DFT results

crystal  method  remark  total thermal conductivity at 300 K [W/(m K)]  electronic thermal conductivity at 300 K [W/(m K)]  vibrational thermal conductivity at 300 K [W/(m K)]
amorphous W50Ta10B40 (at.%)  r²SCAN  a learned potential made the glass; this method failed its lab check  4.73  4.22  0.51
amorphous Ni68W5Si27  r²SCAN  a learned potential made the glass; some cells are partly ordered; this method failed its lab check  6.04  5.26  0.78